## Rh3P3I4Cl2 (Cm)
LDA results
unit cell volume (Z = 2): 548.2 Å³
volume per atom: 22.84 Å³

## Os4O5 (Cmcm)
PET-OMat-S (machine-learned potential) results
unit-cell volume (36 atoms): 457.1 Å³

## UAu2Bi2 (P63/mmc)
r2SCAN results
unit-cell volume: 282.8 Å³
number of formula units Z: 2
volume per atom: 28.28 Å³

## Al3ZnSc6 (P21/m)
r2SCAN results
cell volume V (20 atoms): 404.8 Å³

## GaTi2Si (Pmc21)
SevenNet-l3i5 (machine-learned potential) results
cell volume V: 126.8 Å³
number of formula units Z: 2
volume per atom: 15.86 Å³

## B1 AlSb
r2SCAN results
unit cell volume: 188.2 Å³
number of formula units Z: 4

## PdCu4 (P213)
PBE results
volume of the unit cell (Z = 4): 264.6 Å³

## W2HfSi6 (C222)
MS2 results
unit cell volume (Z = 2): 252.2 Å³
volume per atom: 14.01 Å³